LuCoIrGe2 in #119 (biaxial ε_∥ = +1.5%, (001) plane) was studied in DFT-r2SCAN, where its lowest zone-center optical phonon frequency (negative if imaginary) equals 86.41 cm⁻¹.